{"formula": "La2HgS2Br4", "sg": "C2/m, No. 12", "xc": "r2SCAN", "density [g cm⁻³]": 5.26, "energy relative to competing phases [meV per atom]": 6, "cohesive energy [eV/atom]": 4.06}
{"formula": "Ti4GaC3", "sg": "R-3m", "xc": "r2SCAN", "density [g cm⁻³]": 5.19, "energy relative to competing phases [meV per atom]": 15, "cohesive energy [eV/atom]": 6.48, "total density of states (TDOS) at EF [per eV per atom]": 0.23}
{"formula": "IrCu", "sg": "P-6m2, No. 187", "xc": "r2SCAN", "density [g cm⁻³]": 16.08, "energy relative to competing phases [meV per atom]": 122, "cohesive energy [eV/atom]": 5.39, "total density of states (TDOS) at EF [per eV per atom]": 0.85}
{"formula": "HfNbB2", "sg": "P4/mmm, No. 123", "xc": "r2SCAN", "density [g cm⁻³]": 9.33, "cohesive energy [eV/atom]": 6.88, "total density of states (TDOS) at EF [per eV per atom]": 0.31}
{"formula": "PbMgTi2O6", "sg": "R-3", "xc": "r2SCAN", "density [g cm⁻³]": 5.21, "energy relative to competing phases [meV per atom]": 23, "cohesive energy [eV/atom]": 5.96}
{"formula": "wurtzite AlSb", "experiment": "AlSb (sphalerite, F-43m): density = 4.218 g/cm³", "xc": "PBEsol", "density [g cm⁻³]": 4.242, "average nearest-neighbour interatomic distance [Å]": 2.662, "lattice constant a [Å]": 4.338, "lattice parameter c [Å]": 7.145, "mean distance d_avg of the 4 nearest atoms from the Sb site [Å]": 2.664}
{"formula": "RbSrBi", "sg": "P4/nmm", "xc": "PBE", "density [g cm⁻³]": 4.32, "energy relative to competing phases [meV per atom]": -39, "cohesive energy [eV/atom]": 2.33}
{"formula": "MnVO2", "sg": "R-3m, No. 166", "xc": "r2SCAN", "density [g cm⁻³]": 5.58, "energy relative to competing phases [meV per atom]": 107, "cohesive energy [eV/atom]": 5.45}
{"formula": "NaYI3", "sg": "P6322, No. 182", "xc": "r²SCAN+rVV10", "density [g cm⁻³]": 4.41, "energy relative to competing phases [meV per atom]": 80, "cohesive energy [eV/atom]": 3.37, "total density of states (TDOS) at EF [per eV per atom]": 0.34}
{"formula": "Dy2MoSiO8", "sg": "I-4m2, No. 119", "xc": "r2SCAN", "density [g cm⁻³]": 6.06, "energy relative to competing phases [meV per atom]": 36}
{"formula": "Ba4CdGe6", "sg": "P-6m2", "xc": "PBE", "density [g cm⁻³]": 5.37, "energy relative to competing phases [meV per atom]": 27, "cohesive energy [eV/atom]": 3.31, "total density of states (TDOS) at EF [per eV per atom]": 0.46}
{"formula": "RbKTe", "sg": "F-43m, No. 216", "xc": "PBEsol", "density [g cm⁻³]": 2.950, "average nearest-neighbour interatomic distance [Å]": 3.586, "lattice constant a [Å]": 8.280, "mean interatomic distance between potassium and its 4 nearest neighbouring atoms [Å]": 3.586, "mean interatomic distance between rubidium and its 4 nearest neighbouring atoms [Å]": 3.586}